DFT results

r2SCAN+rVV10 and r2SCAN predicts that BaCaMgSbP (Cmc21) has an elastic constant (C11) of 90.4 GPa, an elastic constant (C12) of 33.9 GPa, an elastic constant (C13) of 28.4 GPa, an elastic constant (C22) of 61.1 GPa, an elastic constant (C23) of 26.5 GPa and an elastic constant (C33) of 55.1 GPa.

r2SCAN+rVV10 predicts that Sr2CaSnO (P4/mmm) has an absorption of a small sphere in water (400 to 700 nm) of 12 μm²/μm³ and an absorption of a small sphere in water (700 to 1350 nm) of 4.4 μm²/μm³.

r2SCAN+rVV10 predicts that SrCuScTeSe2 (Cmcm) has a field gradient Vzz (Te) of 5.63 ×10²¹ V/m², a field gradient's asymmetry (Te) of 0.89, a field gradient Vzz (Se) of 7.07 ×10²¹ V/m² and a field gradient's asymmetry (Se) of 0.57.

r2SCAN meta-GGA predicts that Ti4C3N (R-3m) has a bulk modulus of 271 GPa.